Computed values

Crystal; Symmetry; Case; Theory; Remark; Result
Sr5CaAl2O8F2; Fmm2; electrons as charge carriers; r2SCAN with spin–orbit coupling; -; "maximum power factor per unit relaxation time (PF/τ) for Seebeck magnitudes ≥ 100 μV/K at room temperature 2.7 ×10¹⁰ W/(m K² s); maximum power factor per unit relaxation time (PF/τ) for Seebeck magnitudes ≥ 100 μV/K at 600 K 7.8 ×10¹⁰ W/(m K² s); maximum power factor per unit relaxation time (PF/τ) for Seebeck magnitudes ≥ 100 μV/K at 900 K 20 ×10¹⁰ W/(m K² s)"
Sc4HfRh5; P4/mmm; -; r²SCAN; -; "L* 71; CIELAB a* 8; color parameter b* 15; chroma C* 17"
CsCdAs; C2/m; -; LDA; doubtful: it includes the strain energy of another functional's geometry; E_form -0.31 eV atom⁻¹
Cs2CaCl3F; Immm; -; r2SCAN+rVV10; -; "electron effective mass me* along the a direction 0.40 m₀; conduction-band effective mass along b 0.44 m₀; electron effective mass along the c axis 0.49 m₀"
La2Ir4CuP3; P-4m2; -; r²SCAN; -; "reflectance at 450 nm 46 %; reflectance at 550 nm 49 %; reflectance at 633 nm 50 %; reflectance at 650 nm 50 %"
BeP2; P41212; (001)-oriented surface, 4.2 Å film; HSEsol; -; surface electron affinity χ 3.85 eV
Sr2AgMoO6; P21/c; -; r²SCAN; -; "Mo-site Vzz 7.19 ×10²¹ V/m²; Mo quadrupolar asymmetry parameter ηQ 0.20; absolute value of the nuclear quadrupole coupling constant of molybdenum 3.82 MHz; maximum molybdenum nuclear quadrupole resonance (NQR) frequency 1.14 MHz"
YZr2Fe; Immm; -; r²SCAN; -; E_form 0.09 eV atom⁻¹